Computed values

We ran r2SCAN+rVV10 on TaSi2 (10-10) (P6_422) with a CoSi2 (110) (Fm-3m) overlayer and found that its work per unit area to separate the interface into two free surfaces is 3.35 J/m2, its minimum distance across the interface d_min is 2.33 Å and its work function difference (CoSi2 minus TaSi2) is 1.15 eV. We ran Meep, on r2SCAN with the gap of HSE06 on orthorhombic CdMoN4Zn2 in #31 and found that its WGP extinction ratio at 193 nm is 32.9 dB and its wire-grid transmission for the passed polarisation at 193 nm is 24 %. We ran r2SCAN+rVV10 on amorphous B30Y26Zr24Si20 oxide (remark: a learned potential made the glass) and found that its harmonic phonon specific heat at 100 K is 0.219 kJ/(kg K), its harmonic phonon specific heat at 150 K is 0.333 kJ/(kg K), its harmonic phonon specific heat at 200 K is 0.423 kJ/(kg K), its harmonic phonon specific heat at 250 K is 0.494 kJ/(kg K), its harmonic phonon specific heat at 300 K is 0.550 kJ/(kg K) and its harmonic phonon specific heat at 400 K is 0.630 kJ/(kg K). When nitrogen replacing oxygen in spinel In2O4Zn in #227 (growth conditions most conducive to defect formation) is calculated with r2SCAN with HSE06 band edges, the formation energy (charge +1, Fermi level at VBM) is 1.53 eV, the formation energy (charge 0, Fermi level at VBM) is 2.84 eV and the formation energy (charge -1, Fermi level at VBM) is 4.91 eV.